Computed values

| formula | system | functional | σ_abs at the first Se K-edge XAS peak (FCH) [Mb] |
|---|---|---|---|
| Cr3S4-type Co3Se4 | element: Se, hole: whole | r2SCAN, with a whole hole | 0.0151 |